compound  space group  theory  calculated band gap [eV]
cation-ordered rock-salt Li$_3$NbO$_4$  -  DD-r2SCANH with spin-orbit coupling  6.78
ruthenium rhodium aluminum silicide RuRhAlSi  F-43m  HSE06 hybrid DFT  0.00
barium strontium mercury phosphide BaSrHgP$_2$  Cmc2$_1$  PBE0  1.61
rubidium plutonium oxide Rb$_3$Pu$_2$O$_7$  I4/mmm  HSE06 hybrid DFT  0.00